Calculated properties

crystal; space group; theory; remark; mixing energy relative to Pt4Zn3Al and Pt4Cd3Al in the I4/mmm structure [meV atom⁻¹]
Pt4Zn2CdAl; No. 38; r²SCAN+SOC; doubtful: it includes the strain energy of another functional's geometry; 41.33